{"compound": "CdTe", "system": "Te-site vacancy next to a H interstitial", "method": "r²SCAN", "ε(+3/+1) − E_v [eV]": -0.25, "ε(+1/-1) − E_v [eV]": 1.11}
{"compound": "SrBi6O4(PO4)4", "space_group": "No. 2", "system": "Bi-on-Sr antisite", "method": "r2SCAN with HSE06 band edges", "ε(+1/0) − E_v [eV]": 3.79, "E_c − ε(+1/0) [eV]": 1.15}